Within GGA-PBEsol, Ti<sub>2</sub>YS (No. 160) is found to have a lowest optical phonon at the zone centre (negative if imaginary) of 65.94 cm⁻¹.
Within HSE, vanadium(III) oxyfluoride (VOF) (No. 4) is found to have a calculated least direct gap of 2.33 eV.